{"formula": "CaNi2Al10", "sg": "Cmcm", "xc": "r²SCAN", "real part of the dielectric function at 633 nm": -14, "imaginary part of the dielectric constant at a wavelength of 633 nm": 32}
{"formula": "BaSrCuZn", "sg": "R3m", "xc": "r²SCAN+rVV10", "real part of the dielectric function at 633 nm": -12, "imaginary part of the dielectric constant at a wavelength of 633 nm": 7.0}
{"formula": "SrGa2Al", "sg": "Pnma", "xc": "r²SCAN", "real part of the dielectric function at 633 nm": 10, "imaginary part of the dielectric constant at a wavelength of 633 nm": 22}
{"formula": "hexagonal HfTiSi", "sg": "P-62m, No. 189", "xc": "r²SCAN", "real part of the dielectric function at 633 nm": -2.2, "imaginary part of the dielectric constant at a wavelength of 633 nm": 20}
{"formula": "tetragonal Sc₂RuC₂", "sg": "P4/mbm, No. 127", "xc": "r²SCAN", "real part of the dielectric function at 633 nm": 11, "imaginary part of the dielectric constant at a wavelength of 633 nm": 13}
{"formula": "tetragonal Zr₃Mn₂Au", "sg": "P4/mmm, No. 123", "xc": "r²SCAN", "real part of the dielectric function at 633 nm": -4.7, "imaginary part of the dielectric constant at a wavelength of 633 nm": 18}
{"formula": "orthorhombic Sr₂AgSn₆", "sg": "Amm2, No. 38", "xc": "r²SCAN", "real part of the dielectric function at 633 nm": -4.1, "imaginary part of the dielectric constant at a wavelength of 633 nm": 18}
{"formula": "tetragonal Ta₂MoRh", "sg": "P4/mmm, No. 123", "xc": "r²SCAN", "real part of the dielectric function at 633 nm": 7.6, "imaginary part of the dielectric constant at a wavelength of 633 nm": 32}
{"formula": "tetragonal Cu₆SnWS₈", "sg": "P-4m2, No. 115", "xc": "r²SCAN", "real part of the dielectric function at 633 nm": 5.9, "imaginary part of the dielectric constant at a wavelength of 633 nm": 10}
{"formula": "orthorhombic MgInGa₂", "sg": "Cmcm, No. 63", "xc": "r²SCAN", "real part of the dielectric function at 633 nm": -21, "imaginary part of the dielectric constant at a wavelength of 633 nm": 41}
{"formula": "AuIn4", "sg": "Ccce", "xc": "r²SCAN", "real part of the dielectric function at 633 nm": -33, "imaginary part of the dielectric constant at a wavelength of 633 nm": 24}
{"formula": "hexagonal YMg₁₄Cu", "sg": "P-6m2, No. 187", "xc": "r²SCAN", "real part of the dielectric function at 633 nm": -23, "imaginary part of the dielectric constant at a wavelength of 633 nm": 14}
{"formula": "cubic V₆PtIn", "sg": "Pm-3, No. 200", "xc": "r²SCAN", "real part of the dielectric function at 633 nm": -1.2, "imaginary part of the dielectric constant at a wavelength of 633 nm": 31}
{"formula": "Ni2PtZn4", "sg": "I4/mmm", "xc": "r²SCAN", "real part of the dielectric function at 633 nm": -12, "imaginary part of the dielectric constant at a wavelength of 633 nm": 14}
{"formula": "orthorhombic La₂PdPtSn₄", "sg": "Amm2, No. 38", "xc": "r²SCAN", "real part of the dielectric function at 633 nm": 1.1, "imaginary part of the dielectric constant at a wavelength of 633 nm": 17}
{"formula": "tetragonal V₄Cr₃Fe", "sg": "P4/mmm, No. 123", "xc": "r²SCAN", "real part of the dielectric function at 633 nm": 11, "imaginary part of the dielectric constant at a wavelength of 633 nm": 26}